DFT results

Compound; Symmetry; Functional; Formation energy [eV/atom]
Ag₂SnTe₂Se; Cmc2₁; r²SCAN; -0.19